Task: estimate the DFT (r2SCAN) result for Dy₂SiO₄Se (Pbcm).
Answer: electron effective mass 1.50 m0